Calculated properties

crystal, symmetry, functional, result
VSnSe4, P-3m1, DFT (LDA), cell volume V (Z = 1) 132.5 Å³
Fe₃Co₂Pt, P3̄m1, DFT-r2SCAN, cell volume V 74.49 Å³; number of atoms in the cell 6; volume per atom 12.42 Å³
ScRh₂Ge₂, I4/mmm, PET-OMAD-S (machine-learned potential), cell volume V (10 atoms) 162.6 Å³
CuZn₂GaSe₄, I4̄, r2SCANh, cell volume V (Z = 2) 355.5 Å³; volume per atom 22.22 Å³
TiCrRuGa, F4̄3m, DFT-r2SCAN, cell volume V 225.8 Å³; number of formula units Z 4
BeMg2Se2Te, P3m1, DFT-r2SCAN, cell volume V (Z = 1) 150.9 Å³
Cu2InGaTe4, I-4, DFT-HSE06, cell volume V (16 atoms) 465.6 Å³; volume per atom 29.10 Å³
CuZnHgBTe₄, I4̄, MACE-MPA-0 (machine-learned potential), cell volume V 440.2 Å³; number of formula units Z 2; volume per atom 27.51 Å³
Sc₂Cu₂Al, Immm, DFT-r2SCAN, cell volume V (10 atoms) 171.2 Å³
PbWF₅, C2/c, r2SCAN+U, cell volume V 494.5 Å³; number of atoms in the cell 28; volume per atom 17.66 Å³
Ti₅CN₄, I4/mmm, DFT-r2SCAN, cell volume V (Z = 2) 192.0 Å³
BaSrHfZrO6, Pmmm, PET-OMat-S+D3(BJ) (machine-learned potential), cell volume V 144.4 Å³; number of formula units Z 1